First-principles data

* Zr4I5Br3 (Pm): HSEsol magnetic moment 0.00 μB/formula unit
* MnRhNiIn (Pmmm): MS-B86bl (remark: another spin order may be lower) magnetic moment 4.73 μB/formula unit
* monoclinic KNaTiO3 (C2/c, #15): r2SCAN magnetic moment 0.00 μB/formula unit
* triclinic Mn2Re4O16(O2)·12H2O (P-1, #2): r²SCAN+rVV10 magnetic moment 0.00 μB/formula unit
* L12-ordered Fe3Pt: OFR2 magnetic moment 8.6 μB/formula unit
* tetragonal AgPb2Se6 (I4/mcm, #140): r²SCAN+rVV10 magnetic moment 0.00 μB/formula unit
* CoMnS2 (P-4m2): r²SCAN+rVV10 magnetic moment 2.0 μB/formula unit
* orthorhombic Ba2MnAlS5 (Cmc21, #36): r²SCAN+rVV10 magnetic moment 0.00 μB/formula unit
* triclinic MnFe5(PO4)6 (P1, #1): r²SCAN+U magnetic moment 1.00 μB/formula unit
* tetragonal Zr4As5S3 (P4mm, #99): PBE magnetic moment 0.00 μB/formula unit
* cubic YCr4Mn3O12 (Im-3, #204): PBE+U (remark: another spin order may be lower) magnetic moment 24.0 μB/formula unit
* orthorhombic TaNbMn (Imma, #74): r2SCAN (remark: another spin order may be lower) magnetic moment 1.4 μB/formula unit
* orthorhombic CsTlI2Br2 (Pnna, #52): HSE06 magnetic moment 0.00 μB/formula unit
* tetragonal Zr2ZnH2 (I4/mmm, #139): r2SCAN magnetic moment 0.00 μB/formula unit
* KTl2AsCl6 (C2/m): r²SCAN+rVV10 magnetic moment 0.00 μB/formula unit
* hexagonal SbVSe4 (P-6m2, #187): PBE+D3(BJ) (remark: another spin order may be lower) magnetic moment 0.95 μB/formula unit
* orthorhombic RaPb2TeSe2 (Cmcm, #63): r²SCAN+rVV10 magnetic moment 0.00 μB/formula unit
* MnPt3 (P63/mmc): PBEsol magnetic moment 4.24 μB/formula unit
* tetragonal MgCo (P4/mmm, #123): r²SCAN+SOC magnetic moment 1.25 μB/formula unit
* MgHf2Ni9 (R-3m): r2SCAN magnetic moment 1.29 μB/formula unit
* cubic MgAl7Sb8 (F-43m, #216): r2SCAN magnetic moment 0.00 μB/formula unit
* monoclinic BaMg3TiN4 (Cm, #8): r2SCAN magnetic moment 0.00 μB/formula unit
* monoclinic RbBaNiO3 (P21/m, #11): r²SCAN+U magnetic moment 0.00 μB/formula unit
* KBaTa2O6 (Fm-3m): r2SCAN magnetic moment 0.00 μB/formula unit